Computed values

| crystal | symmetry | theory | Cu atomic magnetic moment μ(Cu) [μ_B] | Cr atomic magnetic moment μ(Cr) [μ_B] |
|---|---|---|---|---|
| CuCrSbO6 | P42nm | r²SCAN+U | 1.03 | -1.69 |